At the r2SCAN level, AuBiO2 in C2/c shows a volume of the conventional unit cell of 308.3 Å³, a number of formula units Z of 4 and a volume per atom of 19.27 Å³.

At the HSE06 level, RbLaMo2O8 in P4/nnc shows a volume of the conventional unit cell (Z = 2) of 401.8 Å³ and a volume per atom of 16.74 Å³.